Calculated properties

At the anisotropic Eliashberg theory in PBEsol level, ScNiGa₅ (P4/mmm, tetragonal) shows a superconducting temperature by anisotropic Eliashberg theory of 0.3 K.